DFT results

crystal	symmetry	theory	result
PTaO4	Cm	r²SCAN	unit-cell volume 162.0 Å³; number of formula units Z 2
Al4CN2S	I-42m	r²SCAN	cell volume (Z = 2) 201.3 Å³; volume per atom 12.58 Å³
gray antimony (Sb)	-	GGA-PBE	volume of the unit cell (hexagonal axes, 6 atoms) 190.6 Å³
TlAs	P21/m	r²SCAN	cell volume V (Z = 2) 115.4 Å³